Calculated properties

We ran r2SCAN with HSE06 band edges on Gaᵢ in ordered In₀.₁₂₅Ga₀.₈₇₅As [F4̄3m] (growth conditions giving the lowest defect formation energy) and found that its formation energy for EF in the middle of the band gap is 2.63 eV.